Simulation summary

compound & symmetry & functional & remark & result \\
\hline
orthorhombic Ca$_{4}$Si$_{3}$O$_{9}$(OH)$_{2}$ & Ama2, no. 40 & r2SCAN & - & M$_{tot}$ 0.00 μB per formula unit \\
trigonal Co$_{2}$CuAg & P3m1, no. 156 & LAK & another spin order may be lower & magnetic moment per formula unit 3.73 μB \\
orthorhombic FePtO$_{3}$ & Cmmm, no. 65 & HSE06 & another spin order may be lower & M$_{tot}$ 3.0 μB per formula unit \\
orthorhombic CrAu$_{5}$ & Cmmm, no. 65 & PBEsol+SOC & - & M$_{tot}$ 0.00 μB per formula unit \\
cubic TiCu$_{3}$ & Pm-3m, no. 221 & PBEsol & - & total magnetic moment per formula unit 0.92 μB \\
rhombohedral BaHf(BO$_{3}$)$_{2}$ & R-3m, no. 166 & r²SCANh & - & net moment 0.00 μB/formula unit \\
melilite-type Ba$_{2}$CuGe$_{2}$O$_{7}$ & - & PBEsol & other calculations of this phase find no net moment & net moment 1.00 μB/formula unit \\
Ba5SrAg4 & C2/m & r2SCAN & - & net moment 0.00 μB/formula unit \\